formula & symmetry & system & method & remark & result \\
\hline
Ba$_{4}$CCaCu$_{2}$O$_{9}$ & Amm2, orthorhombic & - & DFT (r2SCAN) & - & largest Pockels coefficient 0.97 pm/V; largest n3r 7.24 pm/V; largest n3r over the permittivity along the field 0.52 pm/V \\
gold(II) fluoride & Cmce, orthorhombic & - & r²SCAN+rVV10 & - & energy of formation -1.0 eV/atom \\
CaClO & C2/m, monoclinic & - & DFT (PBEsol) & - & mean electron mass 1.83 m_e \\
Sn3TeSeS & P21/m & - & r²SCAN + spin-orbit coupling & The undoped crystal's own electrons and holes change the coefficient by 10 μV/K or more up to 10¹⁹ per cm³ at 600 K and up to 10¹⁹ at 900 K, and the second set's often at heavier doping and lower temperature too. Those values, of which some even have their sign reversed, hang on the gap, and on giving electrons and holes the same relaxation time. r2SCAN usually makes a gap too narrow. HSE06 gives these bands a gap of 0.54 eV & undoped Seebeck coefficient (300 K) -114 μV/K; undoped Seebeck coefficient (600 K) -129 μV/K; undoped Seebeck coefficient (900 K) -126 μV/K \\
C$_{3}$HfNb$_{2}$ & P-3m1, trigonal & - & DFT (r2SCAN) & - & root-mean-square Fermi velocity 7.16 10⁵ m/s; plasma frequency along a 5.68 eV; plasma frequency along b 5.68 eV; plasma frequency along c 4.85 eV \\
SrBi2SnO6 & R3 & - & DFT (r2SCAN) & - & highest polar longitudinal frequency 594 cm-1 \\
AsGeTe$_{3}$ & R-3, rhombohedral & - & hybrid DFT (HSE06) & - & theoretical least direct gap 1.74 eV; density 4.73 g/cm³; energy above competing phases 24 meV/atom \\
Si-La-O-N glass (cation ratio Si:La = 61:39, N/(N+O) = 0.2) & - & - & r²SCAN+rVV10 & a learned potential made the glass & density 4.37 g/cm³ \\
ilmenite-type lithium metaniobate & R-3, rhombohedral & strained +3% in shear between [1-100] and [11-20] & DFT (r2SCAN) & - & energy relative to the unstrained cell 1.799 meV/atom; shear stress 1.719 GPa \\
Cr$_{2}$Sn & I4/mmm, tetragonal & - & PET-OMat-S (machine-learned potential) & - & lowest optical phonon at the zone centre (negative if imaginary) 160.6 cm⁻¹ \\
P-62m CaP(10-10) on P63/mmc MoS2(0001) & - & - & r²SCAN+rVV10 & - & work of separation 0.74 J/m²; shortest distance across 2.85 Å; interface dipole -1.80 eV \\
ScAlCO & R-3m & - & DFT (r2SCAN) & - & elastic constant (C11) 373 GPa; elastic constant (C12) 82.5 GPa; elastic constant (C13) 106 GPa; elastic constant (C33) 330 GPa; elastic constant (C44) 123 GPa; elastic constant (C14) -2.2 GPa \\
F$_{6}$MgO$_{2}$V$_{2}$ & P1, triclinic & - & r²SCAN+U & - & energy above hull 73 meV/atom; density 3.04 g/cm³ \\
CaCd$_{2}$Sr & R3m, rhombohedral & - & hybrid DFT (HSE06) & doubtful & density of states within about 0.4 eV of the Fermi level 0.670 states/eV per atom \\
As$_{2}$MgPd$_{6}$ & C2/m, monoclinic & - & DFT (r2SCAN) & - & interband ε2 (0.5 eV) 81; interband ε2 (0.75 eV) 54; interband ε2 (1 eV) 42; interband ε2 (1.25 eV) 27; interband ε2 (1.5 eV) 18; interband ε2 (2 eV) 13 \\
YbFe2Al10 & Cmcm & - & DFT (r2SCAN) & - & mean Bader basin volume (Yb) 15.6 Å³; mean Bader basin volume (Fe) 26.9 Å³; mean Bader basin volume (Al) 13.0 Å³ \\